compound & symmetry & method & result \\
\hline
SnGeF$_6$ & #12 & r²SCAN & m*$_{DOS}$ (electrons) 1.5 m0; effective conduction band density of states (300 K) 4.5e+19 per cm³; energy separation to the next conduction band 1.23 eV; hole effective mass m$_h$* 1.7 m0; valence-band density-of-states effective mass 2.9 m0; effective DOS N$_v$ (T = 300 K) 1.3e+20 per cm³ \\
RbAgHfTe$_3$ & #11 & r2SCAN+rVV10 & m*$_{DOS}$ (electrons) 1.2 m0; effective conduction band density of states (300 K) 3.2e+19 per cm³; energy separation to the next conduction band 0.20 eV; hole effective mass m$_h$* 0.43 m0; valence-band density-of-states effective mass 0.79 m0; effective DOS N$_v$ (T = 300 K) 1.8e+19 per cm³ \\
C$_8$H$_{10}$Br$_2$MnN$_4$O$_2$ & #15 & r2SCAN+rVV10 & m*$_{DOS}$ (electrons) 7.3 m0; effective conduction band density of states (300 K) 5e+20 per cm³; splitting between the lowest CB and the next like-spin CB 0.07 eV; valence-band density-of-states effective mass 16 m0; effective DOS N$_v$ (T = 300 K) 1.7e+21 per cm³; VB1–VB2 splitting in the spin channel of the VBM 0.16 eV \\
Rb3Ag(SeO4)2 & P-3m1 & r²SCAN & m*$_{DOS}$ (electrons) 0.50 m0; effective conduction band density of states (300 K) 8.8e+18 per cm³; energy separation to the next conduction band 1.75 eV; hole effective mass m$_h$* 5.1 m0; valence-band density-of-states effective mass 15 m0; effective DOS N$_v$ (T = 300 K) 1.5e+21 per cm³ \\
PdRhGeO$_6$ & #102 & r²SCAN & m*$_{DOS}$ (electrons) 8.0 m0; effective conduction band density of states (300 K) 5.7e+20 per cm³; splitting between the lowest CB and the next like-spin CB 0.00 eV; exchange splitting between the conduction band minima of the two spin channels 0.22 eV; hole effective mass m$_h$* 2.1 m0; valence-band density-of-states effective mass 4.1 m0 \\
Ra$_2$NF & #166 & r2SCAN+rVV10 & m*$_{DOS}$ (electrons) 1.2 m0; effective conduction band density of states (300 K) 3.4e+19 per cm³; energy separation to the next conduction band 2.39 eV; hole effective mass m$_h$* 4.0 m0; valence-band density-of-states effective mass 12 m0; effective DOS N$_v$ (T = 300 K) 1.1e+21 per cm³ \\
NaAgCdF$_4$ & #74 & r²SCAN & m*$_{DOS}$ (electrons) 0.54 m0; effective conduction band density of states (300 K) 1e+19 per cm³; energy separation to the next conduction band 4.14 eV; hole effective mass m$_h$* 14 m0; valence-band density-of-states effective mass 16 m0; effective DOS N$_v$ (T = 300 K) 1.6e+21 per cm³ \\
CsLiY$_2$S$_4$ & #63 & r2SCAN+rVV10 & m*$_{DOS}$ (electrons) 0.71 m0; effective conduction band density of states (300 K) 1.5e+19 per cm³; energy separation to the next conduction band 0.03 eV; hole effective mass m$_h$* 1.5 m0; valence-band density-of-states effective mass 3.0 m0; effective DOS N$_v$ (T = 300 K) 1.3e+20 per cm³ \\
Cs2NaTlBr6 & Fm-3m & r2SCAN+rVV10 & m*$_{DOS}$ (electrons) 0.31 m0; effective conduction band density of states (300 K) 4.3e+18 per cm³; energy separation to the next conduction band 4.25 eV; hole effective mass m$_h$* 1.9 m0; valence-band density-of-states effective mass 7.0 m0; effective DOS N$_v$ (T = 300 K) 4.7e+20 per cm³ \\
Co$_2$Mn$_3$S$_8$ & #12 & r²SCAN & m*$_{DOS}$ (electrons) 1.4 m0; effective conduction band density of states (300 K) 4.2e+19 per cm³; splitting between the lowest CB and the next like-spin CB 0.10 eV; hole effective mass m$_h$* 2.0 m0; valence-band density-of-states effective mass 5.1 m0; effective DOS N$_v$ (T = 300 K) 2.9e+20 per cm³ \\
Li2MnV(PO4)2(OH)2 & P-1 & r2SCAN+U & m*$_{DOS}$ (electrons) 19 m0; effective conduction band density of states (300 K) 2.1e+21 per cm³; splitting between the lowest CB and the next like-spin CB 0.45 eV; hole effective mass m$_h$* 23 m0; valence-band density-of-states effective mass 17 m0; effective DOS N$_v$ (T = 300 K) 1.7e+21 per cm³ \\
2H-LaBr2 & P63/mmc & r2SCAN+rVV10 & m*$_{DOS}$ (electrons) 10 m0; effective conduction band density of states (300 K) 8.3e+20 per cm³; splitting between the lowest CB and the next like-spin CB 0.54 eV; hole effective mass m$_h$* 1.3 m0; valence-band density-of-states effective mass 2.9 m0; effective DOS N$_v$ (T = 300 K) 1.2e+20 per cm³ \\
Ag$_2$CuZnCl$_6$ & #1 & r²SCAN & m*$_{DOS}$ (electrons) 4.1 m0; effective conduction band density of states (300 K) 2.1e+20 per cm³; splitting between the lowest CB and the next like-spin CB 2.72 eV; exchange splitting between the conduction band minima of the two spin channels 2.37 eV; hole effective mass m$_h$* 2.3 m0; valence-band density-of-states effective mass 2.6 m0 \\
Na$_3$HgAs & #11 & r2SCAN+rVV10 & m*$_{DOS}$ (electrons) 0.28 m0; effective conduction band density of states (300 K) 3.7e+18 per cm³; energy separation to the next conduction band 1.56 eV; hole effective mass m$_h$* 0.62 m0; valence-band density-of-states effective mass 1.2 m0; effective DOS N$_v$ (T = 300 K) 3.4e+19 per cm³ \\
CdCo$_2$F$_6$ & #162 & r2SCAN+U & m*$_{DOS}$ (electrons) 0.50 m0; effective conduction band density of states (300 K) 8.7e+18 per cm³; splitting between the lowest CB and the next like-spin CB 0.79 eV; hole effective mass m$_h$* 15 m0; valence-band density-of-states effective mass 18 m0; effective DOS N$_v$ (T = 300 K) 1.9e+21 per cm³ \\
FeNpI$_6$ & #162 & r2SCAN+U+rVV10 & m*$_{DOS}$ (electrons) 4.2 m0; effective conduction band density of states (300 K) 2.1e+20 per cm³; splitting between the lowest CB and the next like-spin CB 0.00 eV; exchange splitting between the conduction band minima of the two spin channels 0.82 eV; hole effective mass m$_h$* 3.3 m0; valence-band density-of-states effective mass 3.3 m0 \\